{"formula": "Y₂Zn₂Ge₃", "sg": "Cmcm", "xc": "r2SCAN", "mean Bader charge (Y) [e]": 1.63, "mean Bader charge (Zn) [e]": -0.03, "mean Bader charge (Ge) [e]": -1.07}
{"formula": "Y₃BiO₇", "sg": "P1̄", "case": "V_Bi center, site 1b at 0 0 0.5, in equilibrium with the phases into which the crystal would decompose", "xc": "r2SCAN with HSE06 band edges", "formation energy with Fermi level at valence band top (charge -5) [eV]": 15.63}
{"formula": "Ti₃Ir₂Au", "sg": "P4/mmm", "xc": "r2SCAN", "log moment slope with log volume": 1.61, "hydrostatic bulk modulus [GPa]": 196}
{"formula": "AsO2", "sg": "Pnma", "xc": "r2SCAN+rVV10 and r2SCAN", "electron Frohlich coupling": 2.87, "electron polaron binding [meV]": 171, "electron polaron mass [m_e]": 2.0, "hole Frohlich coupling": 6.92, "mean longitudinal polar phonon [meV]": 57}
{"formula": "ZnY₂GeN₄", "sg": "I4̄2m", "xc": "HSE06", "calculated smallest direct gap [eV]": 2.899}
{"formula": "Bi₂PdF₈", "sg": "C2/m", "xc": "r2SCAN+rVV10 shifted to the HSE06 gap", "refractive index at long wavelengths": 1.84, "electronic permittivity": 3.37, "refractive index at 589 nm": 1.87, "birefringence at long wavelengths": 0.140, "birefringence at 589 nm": 0.163, "Abbe number": 31}
{"formula": "BaCo₁₀As₆", "sg": "Pnma", "xc": "r2SCAN", "shear modulus [GPa]": 54, "Young's modulus [GPa]": 141}
{"formula": "NaCrSe₂", "sg": "P3̄m1", "case": "Mn_Cr center, 1 in 9", "xc": "SCAN+rVV10", "remark": "doubtful: it includes the strain energy of another functional's geometry", "substitution energy [eV]": 0.63}
{"formula": "1T-TiS₂", "case": "F_S center, in the growth that favours it most", "xc": "r2SCAN+rVV10 with HSE06 band edges", "formation energy with Fermi level in mid gap [eV]": 0.37}
{"formula": "zinc blende CdTe", "sg": "F4̄3m", "measured": "zone-centre TO phonon 140 cm⁻¹ (zincblende, 300 K, FIR reflectivity and Raman)", "xc": "PBE+D3", "TO phonon at Γ [cm⁻¹]": 141}
{"formula": "beta-NpBr₃", "xc": "r2SCAN+rVV10 shifted to the HSE06 gap", "refractive index at long wavelengths": 2.07, "electronic permittivity": 4.30, "refractive index at 589 nm": 2.15, "birefringence at long wavelengths": 0.146, "birefringence at 589 nm": 0.191, "Abbe number": 18}
{"formula": "Sr₃Cr₂ZrO₉", "sg": "C2", "xc": "r2SCAN+U", "electron mass (at 6° from the normal to the bc plane) [m_e]": 15, "electron mass (along b) [m_e]": 17}
{"formula": "MgAgAs-type ErPdSb", "xc": "HSE06", "undoped carriers of each sign (300 K) [per cm³]": 7.7e+15, "undoped carriers of each sign (600 K) [per cm³]": 1.3e+18, "undoped carriers of each sign (900 K) [per cm³]": 8.7e+18}
{"formula": "BaAu₂InS₄", "sg": "I222", "xc": "r2SCAN+rVV10", "states at the Fermi level [per eV per atom]": 0.32}
{"formula": "La₂Dy₂Mg₂InAl", "sg": "P4̄m2", "xc": "r2SCAN", "remark": "4f moments left out", "magnetic moment [μB/atom]": 0.00}
{"formula": "CsNaTiO3", "sg": "Cmcm", "case": "Ba on Cs's site", "xc": "HSE06", "remark": "further charges may be stable", "transition level above valence band (+1/0) [eV]": 4.50, "transition level below conduction band (+1/0) [eV]": 0.66}